Calculated properties

Zr2N2S (space group P-3m1), electrons by r2SCAN+SOC (remark: The undoped crystal's own electrons and holes change the coefficient by 10 μV/K or more up to 10¹⁸ per cm³ at 900 K, and the second set's often at heavier doping and lower temperature too. Those values hang on the gap, and on giving electrons and holes the same relaxation time. r2SCAN usually makes a gap too narrow. HSE06 gives these bands a gap of 1.42 eV) → largest ratio of power factor to scattering time at 300 K 6.1 ×10¹⁰ W/(m K² s), largest ratio of power factor to scattering time at 600 K 17 ×10¹⁰ W/(m K² s), largest ratio of power factor to scattering time at 900 K 31 ×10¹⁰ W/(m K² s)
BaCdS2 (space group Pnma), hole carriers by r2SCAN+SOC → largest ratio of power factor to scattering time at 300 K 17 ×10¹⁰ W/(m K² s), largest ratio of power factor to scattering time at 600 K 35 ×10¹⁰ W/(m K² s), largest ratio of power factor to scattering time at 900 K 45 ×10¹⁰ W/(m K² s)
SnS2 (space group R-3m), holes by r2SCAN+SOC → largest ratio of power factor to scattering time at 300 K 22 ×10¹⁰ W/(m K² s), largest ratio of power factor to scattering time at 600 K 48 ×10¹⁰ W/(m K² s), largest ratio of power factor to scattering time at 900 K 73 ×10¹⁰ W/(m K² s)
Zn3BeS4 (space group I-42m), holes by HSE06+SOC → maximum PF/τ at 300 K with a Seebeck coefficient of at least 100 μV/K in magnitude 16 ×10¹⁰ W/(m K² s)
Ba2GaPSn (space group P21/m), hole carriers by r2SCAN+SOC (remark: The undoped crystal's own electrons and holes change the coefficient by 10 μV/K or more up to 10¹⁹ per cm³ at 300 K, up to 10²⁰ at 600 K and up to 10²⁰ at 900 K, and the second set's often at heavier doping and lower temperature too. Those values hang on the gap, and on giving electrons and holes the same relaxation time. r2SCAN usually makes a gap too narrow. HSE06 gives these bands a gap of 0.25 eV) → largest ratio of power factor to scattering time at 300 K 5.2 ×10¹⁰ W/(m K² s), largest ratio of power factor to scattering time at 600 K 12 ×10¹⁰ W/(m K² s), largest ratio of power factor to scattering time at 900 K 14 ×10¹⁰ W/(m K² s)
β-strontium cyanamide, conduction electrons by r2SCAN+SOC → largest ratio of power factor to scattering time at 300 K 3.3 ×10¹⁰ W/(m K² s), largest ratio of power factor to scattering time at 600 K 9.0 ×10¹⁰ W/(m K² s), largest ratio of power factor to scattering time at 900 K 16 ×10¹⁰ W/(m K² s)
KInTe2 (space group I4/mcm), electrons by r2SCAN+SOC → largest ratio of power factor to scattering time at 300 K 13 ×10¹⁰ W/(m K² s), largest ratio of power factor to scattering time at 600 K 31 ×10¹⁰ W/(m K² s), largest ratio of power factor to scattering time at 900 K 45 ×10¹⁰ W/(m K² s)
AsBaFZn (space group P4/nmm), conduction electrons by HSE06+SOC → largest ratio of power factor to scattering time at 300 K 4.4 ×10¹⁰ W/(m K² s), largest ratio of power factor to scattering time at 600 K 10 ×10¹⁰ W/(m K² s), largest ratio of power factor to scattering time at 900 K 16 ×10¹⁰ W/(m K² s)